DFT results

Y3Te4 [I4/mmm] by r2SCAN -> elongation of the crystal's equilibrium form 1.34, flatness of the Wulff polyhedron 1, proportion of the equilibrium particle surface occupied by the dominant facet type 71 %, mean surface energy of the equilibrium morphology 0.403 J/m^2, formation energy of a 5 nm nanoparticle -1.512 eV atom⁻¹, equilibrium morphology sphericity 0.80
Nb5Re [Cmmm] by r2SCAN -> elongation of the crystal's equilibrium form 1, flatness of the Wulff polyhedron 1.04, mean surface energy of the equilibrium morphology 2.56 J/m^2, formation energy of a 5 nm nanoparticle 0.208 eV atom⁻¹, equilibrium morphology sphericity 0.95